Simulation summary

## B2N4Sr3 in Pm-3m
r2SCAN results
cell volume: 444.7 Å³
number of atoms in the cell: 27
volume per atom: 16.47 Å³

## Sn2TeSe in P-6m2
PBEsol results
cell volume: 115.4 Å³
number of atoms in the cell: 4

## Al2S3 in P-3m1
PBE+D3(BJ) results
cell volume: 90.74 Å³
number of atoms in the cell: 5
volume per atom: 18.15 Å³

## Mo6Ta in R-3m
r2SCAN results
cell volume (hexagonal axes): 334.3 Å³
number of atoms in the cell: 21

## BaSnF6 in Fm-3m
revTPSS results
cell volume (32 atoms): 772.1 Å³

## AlKTe2 in I4/mcm
r2SCAN results
cell volume: 523.8 Å³
number of atoms in the cell: 16
volume per atom: 32.74 Å³

## B2H2O5Sn in Cm
r2SCAN+rVV10 results
cell volume (Z = 2): 187.2 Å³

## C2GeSi5 in Cmm2
PBE results
cell volume: 245.2 Å³
number of formula units Z: 2

## AuTi2Zn6 in Cmmm
r2SCAN results
cell volume (Z = 2): 275.9 Å³

## GaVO4 in Immm
r2SCAN results
cell volume: 269.8 Å³
number of atoms in the cell: 24
volume per atom: 11.24 Å³

## CPa in Pmm2
r2SCAN+rVV10 results
cell volume: 364.8 Å³
number of formula units Z: 10
volume per atom: 18.24 Å³

## Mg4MnP6Rh6 in Im-3m
PBEsol results
cell volume (34 atoms): 466.5 Å³

## UCo2Ge2 in I4/mmm
r2SCAN results
cell volume: 160.2 Å³
number of atoms in the cell: 10

## Mn3O7ScSr2 in Pmmm
PBE+U results
cell volume: 173.5 Å³
number of atoms in the cell: 13

## Cd2SeTe in R3m
HSE06+D3 results
cell volume (hexagonal axes): 366.1 Å³
number of formula units Z: 3

## CoFeV2Zr2 in C2/m
r2SCAN results
cell volume (12 atoms): 183.2 Å³
volume per atom: 15.27 Å³

## HfO6Pb2Ru in P4/mmm
PBE results
cell volume: 135.1 Å³
number of formula units Z: 1

## AsAu2Ba2BiPt2Sb2 in Pm
PET-OMat-S (machine-learned potential) results
cell volume (10 atoms): 257.1 Å³

## O2Ti in P6_3/mmc
rigid-ion Morse (force field) results
cell volume: 279.3 Å³
number of formula units Z: 4

## Co2Se3 in P2_1/m
r2SCAN results
cell volume (Z = 2): 172.9 Å³

## BiK3O9Ta2 in P-3m1
r2SCAN results
cell volume: 198.2 Å³
number of formula units Z: 1
volume per atom: 13.22 Å³

## SeV in P-6m2
BEEF-vdW results
cell volume (2 atoms): 31.51 Å³

## AlAu2InTe4 in I-4
r2SCAN results
cell volume: 506.4 Å³
number of atoms in the cell: 16
volume per atom: 31.65 Å³

## AlLuSi2 in P-3m1
PBEsol results
cell volume (Z = 2): 146.5 Å³

## Ca3Nb2O9Sr in P-3m1
r2SCAN results
cell volume (Z = 1): 225.4 Å³
volume per atom: 15.03 Å³

## Ga3GeMn6Rh6 in R-3m
r2SCAN results
cell volume (hexagonal axes): 661.4 Å³
number of formula units Z: 3

## AgBr4LiMn in P2/m
r2SCAN+U+rVV10 results
cell volume (Z = 1): 172.6 Å³
volume per atom: 24.66 Å³

## C20H18N2O6 in P-1
r2SCAN+rVV10 results
cell volume: 406.6 Å³
number of formula units Z: 1

## Al6P5As in C2
PBEsol results
cell volume (Z = 2): 500.0 Å³
volume per atom: 20.83 Å³

## alpha-BeCl2 in Ibam
r2SCAN0 results
cell volume (12 atoms): 284.8 Å³

## Ti3Cr3Ge2Si in P-62m
r2SCAN results
cell volume: 131.7 Å³
number of atoms in the cell: 9
volume per atom: 14.63 Å³

## AgPd2Sc in P4/mmm
HISS results
cell volume: 65.43 Å³
number of atoms in the cell: 4
volume per atom: 16.36 Å³